1. ordered Na₀.₅Li₀.₅S in P-6m2: PBEsol cell volume (4 atoms) 78.60 Å³
2. YHfGe₂N₅ in P2₁/c: r2SCAN cell volume (72 atoms) 1020 Å³
3. NbWGa in I4mm: PET-OMat-S (machine-learned potential) cell volume (Z = 2) 99.76 Å³
4. Y₂O₂(SeO₃) in P2₁/c: r2SCAN cell volume (32 atoms) 514.2 Å³
5. L12 TaCo₃: PBE cell volume 48.04 Å³, number of atoms in the cell 4
6. BaMn₂(PO₄)₂ in C2: r2SCAN+U cell volume 1189 Å³, number of atoms in the cell 78, volume per atom 15.24 Å³
7. KLaI4 in P4/mmm: HSE06 cell volume (Z = 1) 262.0 Å³
8. Cd₃Ni₃B₄O₁₂ in R3: PBE+U cell volume (hexagonal axes, Z = 3) 792.0 Å³, volume per atom 12.00 Å³
9. CrNi₃S₄ in P-43m: r2SCAN cell volume (Z = 1) 138.4 Å³, volume per atom 17.30 Å³
10. KGaSe₂ in I-42d: PET-OMat-S (machine-learned potential) cell volume 486.1 Å³, number of atoms in the cell 16
11. CoRuAl in P3m1: PET-OMat-S (machine-learned potential) cell volume 80.01 Å³, number of atoms in the cell 6
12. Sr₂PbTiO₆ in Amm2: SevenNet-l3i5 (machine-learned potential) cell volume (Z = 2) 287.8 Å³
13. Ti₄WRu₃ in P4/mmm: vdW-DF3-opt2 cell volume 117.7 Å³, number of atoms in the cell 8
14. KBiTeS in P2₁/m: r2SCAN+rVV10 cell volume 249.5 Å³, number of formula units Z 2
15. TiAgBr₆ in P-1: PBEsol cell volume (8 atoms) 240.1 Å³, volume per atom 30.01 Å³
16. KSrCO3F in P-6m2: SevenNet-l3i5+D3(BJ) (machine-learned potential) cell volume 113.9 Å³, number of atoms in the cell 7, volume per atom 16.27 Å³
17. Si₅C₇ in P1: SCAN cell volume 110.5 Å³, number of atoms in the cell 12, volume per atom 9.207 Å³
18. wurtsalt ZnZrN₂ in P3m1: r2SCAN+rVV10 cell volume 48.88 Å³, number of atoms in the cell 4, volume per atom 12.22 Å³
19. cubic double perovskite La2MnCoO6 in Fm-3m: PBE cell volume 465.9 Å³, number of formula units Z 4
20. AgTe₅ in Cmcm: r2SCAN+rVV10 cell volume (24 atoms) 704.9 Å³
21. MnCo in P-6m2: PBEsol cell volume (Z = 1) 20.01 Å³
22. C54 TiGe₂: PET-OMat-S (machine-learned potential) cell volume (Z = 8) 388.6 Å³
23. GaSe in Amm2: PET-MAD-S 1.6+D3(BJ) (machine-learned potential) cell volume (Z = 8) 390.1 Å³, volume per atom 24.38 Å³
24. ZrCo₄Ge₂ in P4₂/mnm: PBEsol cell volume (Z = 2) 178.9 Å³